Computed values

With r2SCAN meta-GGA, we obtain for LaMg2SnSi (lanthanum magnesium tin silicide) in I4mm an electrons per atom (filled shells, Sn 5p) of 3.5, a band centre from the Fermi level (filled shells, Sn 5p) of -2.52 eV, an electrons per atom (filled shells, Si 3p) of 3.6 and a band centre from the Fermi level (filled shells, Si 3p) of -2.67 eV.
Calculations on Y2CoRhGa in Imm2 with r2SCAN meta-GGA yield an electrons per atom (filled shells, Ga 4s) of 1.2, a band centre from the Fermi level (filled shells, Ga 4s) of -6.82 eV, an electrons per atom (filled shells, Ga 4p) of 2.4 and a band centre from the Fermi level (filled shells, Ga 4p) of -2.57 eV.
With r2SCAN meta-GGA, we obtain for thorium heptaphosphide in P212121 an electrons per atom (filled shells, Th 6d) of 2.6, a band centre from the Fermi level (filled shells, Th 6d) of -4.37 eV, an electrons per atom (filled shells, Th 5f) of 0.6, a band centre from the Fermi level (filled shells, Th 5f) of -2.50 eV, an electrons per atom (filled shells, P 3p) of 3.4 and a band centre from the Fermi level (filled shells, P 3p) of -4.74 eV.
With r2SCAN meta-GGA, we obtain for NaY(BH4)4 in Cmcm an electrons per atom (filled shells, Y 4d) of 1.6, a band centre from the valence band top (filled shells, Y 4d) of -1.83 eV, an electrons per atom (filled shells, B 2p) of 2.7, a band centre from the valence band top (filled shells, B 2p) of -0.89 eV, an electrons per atom (filled shells, H 1s) of 0.9 and a band centre from the valence band top (filled shells, H 1s) of -2.04 eV.